Simulation summary

WC gives Cd2Fe3Si (R-3m) (+1.6% biaxial strain in the (0001) plane) a density of states within about 0.2 eV of the Fermi level of 0.842 states/eV per atom, a spin polarisation near the Fermi level of -57.83 % and a largest spin moment on one atom of 2.167 μB.
WC predicts that ZrTi2Si6 (C222) has a density of states within about 0.2 eV of the Fermi level of 0.432 states/eV per atom.
optB88-vdW predicts that a (001) thin film of Nb2VC2 (about 11 Å thick (on the ordered crystal's own axes), with W for the outermost V) has a density of states within about 0.2 eV of the Fermi level of 0.679 states/eV per atom.
r²SCAN+SOC predicts that Sc4SbTe4 (C2/m) (-2% uniaxial strain along [001]) has a density of states within about 0.2 eV of the Fermi level of 0.322 states/eV per atom.
DFT-PBEsol gives C11b Cr2Al (I4/mmm) (-2% uniaxial strain along [100]) a density of states within about 0.2 eV of the Fermi level of 0.864 states/eV per atom, a mean Fermi velocity of 2.709 10⁵ m/s, an energy relative to the unstrained cell of 4.682 meV/atom and a uniaxial stress, positive in tension of -6.289 GPa.
TASK gives niobium(IV) selenide (P4_2/mnm) a density of states within about 0.2 eV of the Fermi level of 0.510 states/eV per atom.
DFT (LDA) gives L12 Ni3In a density of states within about 0.2 eV of the Fermi level of 1.158 states/eV per atom, a mean Fermi velocity of 2.143 10⁵ m/s, a spin polarisation near the Fermi level of -40.28 % and a largest spin moment on one atom of 0.223 μB.
DFT-r2SCAN predicts that Ti8In (I4/mmm) has a density of states within about 0.2 eV of the Fermi level of 1.057 states/eV per atom.
OFR2 gives Cu3Se2 (R32) a density of states within about 0.2 eV of the Fermi level of 0.889 states/eV per atom.
DFT-r2SCAN gives ScTiW4 (F-43m) a density of states within about 0.2 eV of the Fermi level of 0.711 states/eV per atom, a Drude plasma energy (mean over directions) of 4.054 eV and a resistivity times mean free path, ρλ (mean over directions) of 15.22 10⁻¹⁶ Ω m².
HISS predicts that Ba4Pd (Pm-3m) has a density of states within about 0.2 eV of the Fermi level of 0.698 states/eV per atom, a shear modulus (Hill average) of 7.89 GPa, a Young's modulus (Hill average) of 19.92 GPa, an elastic constant C11 of 23.52 GPa, an elastic constant C12 of 9.14 GPa and an elastic constant C44 of 8.40 GPa.
DFT-HSE06 gives ScZrNi4Ga2 (P-6m2) (on the lattice of LaZrNi4Ga2) a density of states within about 0.2 eV of the Fermi level of 0.566 states/eV per atom.
rev-vdW-DF2 predicts that the (010) surface of YPtAg (Cmcm) (4.8 Å film) has a density of states within about 0.2 eV of the Fermi level of 0.467 states/eV per atom.
DFT-r2SCAN gives TiNiCuSi2 (I-4m2) a density of states within about 0.2 eV of the Fermi level of 0.370 states/eV per atom.
rev-vdW-DF2 gives CuAsS4 (C2/m) a density of states within about 0.2 eV of the Fermi level of 0.409 states/eV per atom.
WC gives LaMn2Ga2 (I4/mmm) (remark: not the ground state) a density of states within about 0.2 eV of the Fermi level of 1.005 states/eV per atom, a spin polarisation near the Fermi level of -15.54 % and a largest spin moment on one atom of 3.463 μB.
DFT-PBEsol predicts that Zr2BP (Cmcm) has a density of states within about 0.2 eV of the Fermi level of 0.365 states/eV per atom, a shear modulus (Hill average) of 71.77 GPa, a Young's modulus (Hill average) of 181.8 GPa, a Poisson's ratio (Hill average) of 0.267, a longitudinal speed of sound in a polycrystal of 6.223 km/s and a transverse speed of sound in a polycrystal of 3.511 km/s.
DFT-r2SCAN gives MoTaC2 (P63/mmc) (on the lattice of MoVC2) a density of states within about 0.2 eV of the Fermi level of 0.430 states/eV per atom.
DFT-HSE06 predicts that NbSi4GeC4 (Cm) has a density of states within about 0.2 eV of the Fermi level of 0.180 states/eV per atom.
DFT-PBEsol predicts that CeRhIn (P-62m) (+1.5% biaxial strain in the (0001) plane, other dimensions held) has a density of states within about 0.2 eV of the Fermi level of 1.675 states/eV per atom, an energy relative to the unstrained cell of 6.130 meV/atom and a mean in-plane stress, positive in tension of 3.319 GPa.
DFT (LDA) gives TaPt (Pmma) a density of states within about 0.2 eV of the Fermi level of 0.765 states/eV per atom and a mean Fermi velocity of 4.200 10⁵ m/s.
DFT-PBEsol predicts that IrCu2Al (P2/m) has a density of states within about 0.2 eV of the Fermi level of 0.372 states/eV per atom, a mean Fermi velocity of 5.961 10⁵ m/s, a shear modulus (Hill average) of 75.28 GPa, a Young's modulus (Hill average) of 200.7 GPa, a Drude plasma energy (mean over directions) of 5.938 eV and a resistivity times mean free path, ρλ (mean over directions) of 10.44 10⁻¹⁶ Ω m².
DFT-HSE06 predicts that MgNbO3 (Cmcm) has a density of states within about 0.2 eV of the Fermi level of 0.104 states/eV per atom.
DFT-PBEsol gives Pt3InC (Pm-3m) a density of states within about 0.2 eV of the Fermi level of 0.465 states/eV per atom.